TlAs2O6 in P-31m, p-type conduction by HSE06 + SOC → max. power factor/τ (T = 300 K) 20 ×10¹⁰ W/(m K² s), max. power factor/τ (T = 600 K) 29 ×10¹⁰ W/(m K² s), max. power factor/τ (T = 900 K) 29 ×10¹⁰ W/(m K² s)
CsReF8 in P4/nmm, conduction electrons by HSE06 + SOC (remark: The electrons are so heavy that they may hop rather than move in bands, which the calculation assumes) → max. power factor/τ (T = 300 K) 7.0 ×10¹⁰ W/(m K² s), max. power factor/τ (T = 600 K) 5.2 ×10¹⁰ W/(m K² s), max. power factor/τ (T = 900 K) 3.8 ×10¹⁰ W/(m K² s)
CaZn3O4 in Amm2, conduction electrons by HSE06 + SOC → max. power factor/τ (T = 300 K) 2.2 ×10¹⁰ W/(m K² s), max. power factor/τ (T = 600 K) 6.1 ×10¹⁰ W/(m K² s), max. power factor/τ (T = 900 K) 11 ×10¹⁰ W/(m K² s)
Li6MoN4 in P42/nmc, p-type conduction by HSE06 + SOC → max. power factor/τ (T = 300 K) 13 ×10¹⁰ W/(m K² s), max. power factor/τ (T = 600 K) 32 ×10¹⁰ W/(m K² s), max. power factor/τ (T = 900 K) 45 ×10¹⁰ W/(m K² s)
TeSeO in P21/m, p-type conduction by r2SCAN + SOC → max. power factor/τ (T = 300 K) 7.2 ×10¹⁰ W/(m K² s), max. power factor/τ (T = 600 K) 25 ×10¹⁰ W/(m K² s), max. power factor/τ (T = 900 K) 47 ×10¹⁰ W/(m K² s)
AlSb in P42/mnm, conduction electrons by HSE06 + SOC → maximum PF/τ at 300 K with a Seebeck coefficient of at least 100 μV/K in magnitude 4.2 ×10¹⁰ W/(m K² s), maximum PF/τ at 600 K with a Seebeck coefficient of at least 100 μV/K in magnitude 23 ×10¹⁰ W/(m K² s)
ThAl4C4 in I4/m, holes by r2SCAN + SOC (remark: The undoped crystal's own electrons and holes change the coefficient by 10 μV/K or more up to 10¹⁹ per cm³ at 300 K, up to 10²⁰ at 600 K and up to 10²⁰ at 900 K, and the second set's often at heavier doping and lower temperature too. Those values, of which some even have their sign reversed, hang on the gap, and on giving electrons and holes the same relaxation time. r2SCAN usually makes a gap too narrow. HSE06 gives these bands a gap of 0.35 eV) → maximum PF/τ at 300 K with a Seebeck coefficient of at least 100 μV/K in magnitude 10 ×10¹⁰ W/(m K² s)
Bi2WO6 in Aea2, p-type conduction by HSE06 + SOC → max. power factor/τ (T = 300 K) 14 ×10¹⁰ W/(m K² s), max. power factor/τ (T = 600 K) 22 ×10¹⁰ W/(m K² s), max. power factor/τ (T = 900 K) 26 ×10¹⁰ W/(m K² s)
Rb4OBr2 in I4/mmm, p-type conduction by r2SCAN + SOC (remark: The undoped crystal's own electrons and holes change the coefficient by 10 μV/K or more up to 10¹⁹ per cm³ at 900 K, and the second set's often at heavier doping and lower temperature too. Those values hang on the gap, and on giving electrons and holes the same relaxation time. r2SCAN usually makes a gap too narrow. HSE06 gives these bands a gap of 1.70 eV) → max. power factor/τ (T = 300 K) 27 ×10¹⁰ W/(m K² s), max. power factor/τ (T = 600 K) 50 ×10¹⁰ W/(m K² s), max. power factor/τ (T = 900 K) 62 ×10¹⁰ W/(m K² s)
In2S3 in Cmc21, p-type conduction by HSE06 + SOC → max. power factor/τ (T = 300 K) 37 ×10¹⁰ W/(m K² s), max. power factor/τ (T = 600 K) 68 ×10¹⁰ W/(m K² s), max. power factor/τ (T = 900 K) 82 ×10¹⁰ W/(m K² s)
Hf3Pd4As4 in Pm, p-type conduction by HSE06 + SOC → max. power factor/τ (T = 300 K) 3.3 ×10¹⁰ W/(m K² s), max. power factor/τ (T = 600 K) 5.8 ×10¹⁰ W/(m K² s), max. power factor/τ (T = 900 K) 6.5 ×10¹⁰ W/(m K² s)
NaSrAs in P-62m, p-type conduction by r2SCAN + SOC → max. power factor/τ (T = 300 K) 5.6 ×10¹⁰ W/(m K² s), max. power factor/τ (T = 600 K) 20 ×10¹⁰ W/(m K² s), max. power factor/τ (T = 900 K) 34 ×10¹⁰ W/(m K² s)
TlScS2 in P63/mmc, p-type conduction by HSE06 + SOC → max. power factor/τ (T = 300 K) 3.4 ×10¹⁰ W/(m K² s), max. power factor/τ (T = 600 K) 8.8 ×10¹⁰ W/(m K² s)
orthorhombic NaClO4 in Cmcm, holes by HSE06 + SOC (remark: The holes are so heavy that they may hop rather than move in bands, which the calculation assumes) → max. power factor/τ (T = 300 K) 22 ×10¹⁰ W/(m K² s), max. power factor/τ (T = 600 K) 29 ×10¹⁰ W/(m K² s), max. power factor/τ (T = 900 K) 30 ×10¹⁰ W/(m K² s)
ordered Mg0.5Zn0.5Se in I-42d, conduction electrons by r2SCAN + SOC → max. power factor/τ (T = 300 K) 1.7 ×10¹⁰ W/(m K² s), max. power factor/τ (T = 600 K) 4.7 ×10¹⁰ W/(m K² s), max. power factor/τ (T = 900 K) 8.4 ×10¹⁰ W/(m K² s)
HgP2 in P63/mmc, p-type conduction by HSE06 + SOC → maximum PF/τ at 300 K with a Seebeck coefficient of at least 100 μV/K in magnitude 3.4 ×10¹⁰ W/(m K² s)